When NbSe5 (space group Cmcm) is calculated with r²SCAN+D3(BJ), the volume of the conventional unit cell (24 atoms) is 594.5 Å³. When MoCoNi2Si5 (space group Imm2) is calculated with DFT (PBEsol), the unit-cell volume is 238.6 Å³ and the number of formula units Z is 2. When Ca2H2BrI (space group P4mm) is calculated with hybrid DFT (HSE06), the unit cell volume (Z = 1) is 141.0 Å³. When Cs1 Mn2 Se3 (space group Cmcm, #63) is calculated with r²SCAN+rVV10, the conventional cell volume is 684.5 Å³ and the number of atoms in the cell is 24.